Calculated properties

CoTeO4 in P21/c by r2SCAN → unit cell volume (Z = 2) 133.3 Å³, volume per atom 11.11 Å³
Ag2HgGeS2Te2 in Fmm2, No. 42 by HSE06 → cell volume (Z = 4) 892.2 Å³
Ti-Ag-In compound TiAg2In4 in P4/mmm, No. 123 by PET-MAD-S 1.6 (machine-learned potential) → conventional cell volume 148.6 Å³, number of atoms in the cell 7
CsAsS3 in Immm, No. 71 by r2SCAN → cell volume (20 atoms) 649.3 Å³, volume per atom 32.46 Å³